Simulation summary

- ZnBa2N2 in I4/mmm, tetragonal, electron carriers: r2SCAN + SOC (remark: The undoped crystal's own electrons and holes change the coefficient by 10 μV/K or more up to 10¹⁸ per cm³ at 600 K and up to 10¹⁹ at 900 K, and the second set's often at heavier doping and lower temperature too. Those values hang on the gap, and on giving electrons and holes the same relaxation time. r2SCAN usually makes a gap too narrow. HSE06 gives these bands a gap of 1.21 eV) thermoelectric power at 900 K and a carrier density of 1e+18 cm⁻³ -181 uV/K, thermoelectric power at 900 K and a carrier density of 1e+19 cm⁻³ -386 uV/K, thermoelectric power at 900 K and a carrier density of 1e+20 cm⁻³ -276 uV/K, thermoelectric power at 900 K and a carrier density of 1e+21 cm⁻³ -102 uV/K
- Ag3PSe4 in Pmn21, orthorhombic, positive charge carriers (holes): r2SCAN + SOC (remark: The undoped crystal's own electrons and holes change the coefficient by 10 μV/K or more up to 10¹⁹ per cm³ at 900 K, and the second set's often at heavier doping and lower temperature too. Those values hang on the gap, and on giving electrons and holes the same relaxation time. r2SCAN usually makes a gap too narrow. HSE06 gives these bands a gap of 1.40 eV) thermoelectric power at 900 K and a carrier density of 1e+18 cm⁻³ 94 uV/K, thermoelectric power at 900 K and a carrier density of 1e+19 cm⁻³ 522 uV/K, thermoelectric power at 900 K and a carrier density of 1e+20 cm⁻³ 340 uV/K, thermoelectric power at 900 K and a carrier density of 1e+21 cm⁻³ 147 uV/K
- barium diselenite (BaSe2O5) in P21/c, monoclinic, electron carriers: HSE06 + SOC thermoelectric power at 900 K and a carrier density of 1e+18 cm⁻³ -766 uV/K, thermoelectric power at 900 K and a carrier density of 1e+19 cm⁻³ -568 uV/K, thermoelectric power at 900 K and a carrier density of 1e+20 cm⁻³ -369 uV/K, thermoelectric power at 900 K and a carrier density of 1e+21 cm⁻³ -171 uV/K
- AlTh2H4 in I4/mcm, tetragonal, positive charge carriers (holes): r2SCAN + SOC (remark: The undoped crystal's own electrons and holes change the coefficient by 10 μV/K or more up to 10²¹ per cm³ at 300 K, up to 10²¹ at 600 K and up to 10²¹ at 900 K, and the second set's often at heavier doping and lower temperature too. Those values hang on the overlap, and on giving electrons and holes the same relaxation time. r2SCAN can close a real gap. HSE06 gives these bands no gap) thermoelectric power at 900 K and a carrier density of 1e+18 cm⁻³ 3 uV/K, thermoelectric power at 900 K and a carrier density of 1e+19 cm⁻³ 3 uV/K, thermoelectric power at 900 K and a carrier density of 1e+20 cm⁻³ 3 uV/K, thermoelectric power at 900 K and a carrier density of 1e+21 cm⁻³ 4 uV/K